DFT results

| crystal | space group | system | functional | remark | result |
|---|---|---|---|---|---|
| NaLiMgSe2 | I-4m2 | - | PBEsol | - | volume per atom 22.6 Å³/atom |
| Ag2SiTe2Se | Cmc21 | - | r²SCAN and r²SCAN+rVV10 | - | n (E ∥ a) 3.127; refractive index nb (E ∥ b) 2.983; refractive index nc (E ∥ c) 3.234 |
| non-crystalline Si0.64Mg0.36O0.461N0.786 | - | - | r²SCAN+rVV10 | a learned potential made the glass | k_min(300 K) in the Cahill-Pohl model 1.4 W/m·K; high-temperature amorphous limit of thermal conductivity (Cahill–Pohl) 2.0 W/m·K; longitudinal speed of sound 8.46 km s⁻¹; transverse sound velocity vt 4.78 km s⁻¹ |
| Zr2IBr5 | Amm2 | - | r²SCAN+rVV10 | - | average Bader charge of Zr 1.82 e; average Bader charge of I -0.51 e; average Bader charge of Br -0.63 e |
| Y3BiS6 | P21/m | - | r2SCAN | - | calculated Eg^dir 2.20 eV; calculated band gap with SOC 1.63 eV |
| B-Ta2O5 | C2/c | - | r2SCAN | - | dν/dP of the highest-wavenumber mode 2.4 cm-1/GPa; mode Grüneisen parameter γ(ω_max) 0.33; minimum mode Grüneisen parameter for frequencies at or above 50 cm-1 -0.9; B 129 GPa |
| V3Mn4Ga | Pmmm | - | r2SCAN | doubtful | enthalpy of formation -0.28 eV per atom |
| carborundum (SiC) | P6_3mc | P dopant on a Si site, site 2b at 1/3 2/3 0.44, in the growth that favours it most | r²SCAN with HSE06 band edges | further charges may be stable | defect formation enthalpy with the Fermi energy at midgap 0.07 eV |